Calculated properties

Task: estimate the r2SCAN+SOC result for Mg3Pd4Ga2 (P-3m1) (+2.4% biaxial strain in the (0001) plane, other dimensions held).
Answer: mean in-plane stress, positive in tension 5.884 GPa

Q: What does GGA-PBEsol give for Sr3Ti2ZrO9 (P-3m1) (+2.4% biaxial strain in the (0001) plane, other dimensions held)?
A: The mean in-plane stress, positive in tension is 9.015 GPa.